compound; space group; functional; result
LaMg2NiSr; P4/mmm, tetragonal; r²SCAN; unit-cell volume (Z = 1) 142.2 Å³
CSn; R3m, rhombohedral; PBEsol; "unit cell volume (hexagonal axes) 764.8 Å³; number of atoms in the cell 48"
LaNaSeTe; R-3m, rhombohedral; PBEsol; "unit cell volume (hexagonal axes) 745.9 Å³; number of atoms in the cell 24"
B2PSb; P3m1, trigonal; PBE; "cell volume (4 atoms) 59.89 Å³; volume per atom 14.97 Å³"
BeCu2GeTe4; I-42m, tetragonal; HSE06+D3; unit cell volume (16 atoms) 390.7 Å³
As2Ba3Na3P; P-62m, hexagonal; r2SCAN+rVV10; "unit cell volume 263.7 Å³; number of atoms in the cell 9"
Sr3Ga3NbSi2O14; P321; r²SCAN; "volume of the conventional unit cell (Z = 1) 303.1 Å³; volume per atom 13.18 Å³"
HfO3Pb; R3c, rhombohedral; r²SCAN; "volume of the conventional unit cell (hexagonal axes, 30 atoms) 427.5 Å³; volume per atom 14.25 Å³"